BaMgSn₆ (P4/mmm, #123) / r²SCAN / Drude plasma frequency: 5.30 eV / Fermi velocity v_F (rms): 7.76 ×10⁵ m/s / interconnect figure of merit ρλ: 15.2 ×10⁻¹⁶ Ω m² / minimum plasma frequency: 1.79 eV / plasma frequency along the direction where it is highest: 6.37 eV / ρ_0λ along the best axis: 10.8 ×10⁻¹⁶ Ω m²
MgZr₂In₅ (Pbam, #55) / r²SCAN / Drude plasma frequency: 4.42 eV / Fermi velocity v_F (rms): 6.74 ×10⁵ m/s / interconnect figure of merit ρλ: 19.0 ×10⁻¹⁶ Ω m² / minimum plasma frequency: 4.13 eV / plasma frequency along the direction where it is highest: 4.74 eV / ρ_0λ along the best axis: 17.8 ×10⁻¹⁶ Ω m²
Ba2PdCuBi2 (P-6m2) / r2SCAN+rVV10 / Drude plasma frequency: 2.98 eV / Fermi velocity v_F (rms): 6.39 ×10⁵ m/s / interconnect figure of merit ρλ: 36.8 ×10⁻¹⁶ Ω m² / minimum plasma frequency: 0.24 eV / plasma frequency along the direction where it is highest: 3.65 eV / ρ_0λ along the best axis: 24.6 ×10⁻¹⁶ Ω m²
Y₄Ni₂C₅ (Pmm2, #25) / r²SCAN / Drude plasma frequency: 2.51 eV / Fermi velocity v_F (rms): 3.80 ×10⁵ m/s / interconnect figure of merit ρλ: 31.0 ×10⁻¹⁶ Ω m² / minimum plasma frequency: 0.88 eV / plasma frequency along the direction where it is highest: 3.88 eV / ρ_0λ along the best axis: 13.4 ×10⁻¹⁶ Ω m²
SrNiAlSi2 (I-4m2) / r²SCAN / Drude plasma frequency: 4.12 eV / Fermi velocity v_F (rms): 6.33 ×10⁵ m/s / interconnect figure of merit ρλ: 19.3 ×10⁻¹⁶ Ω m² / minimum plasma frequency: 3.17 eV / plasma frequency along the direction where it is highest: 4.52 eV / ρ_0λ along the best axis: 16.6 ×10⁻¹⁶ Ω m²
Ca₄Pt (Cmce, #64) / r2SCAN+rVV10 / Drude plasma frequency: 2.55 eV / Fermi velocity v_F (rms): 3.84 ×10⁵ m/s / interconnect figure of merit ρλ: 30.9 ×10⁻¹⁶ Ω m² / minimum plasma frequency: 2.45 eV / plasma frequency along the direction where it is highest: 2.66 eV / ρ_0λ along the best axis: 28.3 ×10⁻¹⁶ Ω m²
Cu₆Zn₃Al (P2₁/m, #11) / r²SCAN / Drude plasma frequency: 8.08 eV / Fermi velocity v_F (rms): 11.0 ×10⁵ m/s / interconnect figure of merit ρλ: 8.54 ×10⁻¹⁶ Ω m² / minimum plasma frequency: 7.68 eV / plasma frequency along the direction where it is highest: 8.28 eV / ρ_0λ along the best axis: 8.12 ×10⁻¹⁶ Ω m²
VRuIrZn (F4̄3m, #216) / r²SCAN / Drude plasma frequency: 2.09 eV / Fermi velocity v_F (rms): 4.00 ×10⁵ m/s / interconnect figure of merit ρλ: 47.6 ×10⁻¹⁶ Ω m²
TiNbVZn (P4mm, #99) / r²SCAN / Drude plasma frequency: 3.02 eV / Fermi velocity v_F (rms): 2.33 ×10⁵ m/s / interconnect figure of merit ρλ: 13.7 ×10⁻¹⁶ Ω m² / minimum plasma frequency: 2.69 eV / plasma frequency along the direction where it is highest: 3.17 eV / ρ_0λ along the best axis: 12.1 ×10⁻¹⁶ Ω m²
Sc2Pt9Sb (P4/mmm) / r²SCAN / Drude plasma frequency: 2.72 eV / Fermi velocity v_F (rms): 3.06 ×10⁵ m/s / interconnect figure of merit ρλ: 22.2 ×10⁻¹⁶ Ω m² / minimum plasma frequency: 2.50 eV / plasma frequency along the direction where it is highest: 2.83 eV / ρ_0λ along the best axis: 21.1 ×10⁻¹⁶ Ω m²
La₇Ir₅In₆Ge₃ (P6̄, #174) / r²SCAN / Drude plasma frequency: 1.51 eV / Fermi velocity v_F (rms): 1.63 ×10⁵ m/s / interconnect figure of merit ρλ: 38.1 ×10⁻¹⁶ Ω m² / minimum plasma frequency: 1.28 eV / plasma frequency along the direction where it is highest: 1.89 eV / ρ_0λ along the best axis: 23.4 ×10⁻¹⁶ Ω m²
CaAu2Al2 (P4/nmm) / r²SCAN / Drude plasma frequency: 5.28 eV / Fermi velocity v_F (rms): 7.44 ×10⁵ m/s / interconnect figure of merit ρλ: 13.5 ×10⁻¹⁶ Ω m² / minimum plasma frequency: 3.08 eV / plasma frequency along the direction where it is highest: 6.09 eV / ρ_0λ along the best axis: 10.2 ×10⁻¹⁶ Ω m²
BaMg₂In (P4/nmm, #129) / r²SCAN / Drude plasma frequency: 3.22 eV / Fermi velocity v_F (rms): 4.80 ×10⁵ m/s / interconnect figure of merit ρλ: 24.4 ×10⁻¹⁶ Ω m² / minimum plasma frequency: 2.11 eV / plasma frequency along the direction where it is highest: 3.65 eV / ρ_0λ along the best axis: 19.2 ×10⁻¹⁶ Ω m²
Co₄Ni₁₅Ir (P4/mmm, #123) / r²SCAN / Drude plasma frequency: 4.96 eV / Fermi velocity v_F (rms): 3.16 ×10⁵ m/s / interconnect figure of merit ρλ: 8.93 ×10⁻¹⁶ Ω m² / minimum plasma frequency: 4.60 eV / plasma frequency along the direction where it is highest: 5.13 eV / ρ_0λ along the best axis: 8.27 ×10⁻¹⁶ Ω m²
La6RhZn2 (P-62m) / r²SCAN / Drude plasma frequency: 2.15 eV / Fermi velocity v_F (rms): 2.26 ×10⁵ m/s / interconnect figure of merit ρλ: 26.2 ×10⁻¹⁶ Ω m² / minimum plasma frequency: 1.80 eV / plasma frequency along the direction where it is highest: 2.72 eV / ρ_0λ along the best axis: 16.7 ×10⁻¹⁶ Ω m²
Ba₃Pt₄Zn₇ (C2/m, #12) / r²SCAN / Drude plasma frequency: 3.18 eV / Fermi velocity v_F (rms): 4.60 ×10⁵ m/s / interconnect figure of merit ρλ: 24.5 ×10⁻¹⁶ Ω m² / minimum plasma frequency: 2.09 eV / plasma frequency along the direction where it is highest: 3.67 eV / ρ_0λ along the best axis: 19.0 ×10⁻¹⁶ Ω m²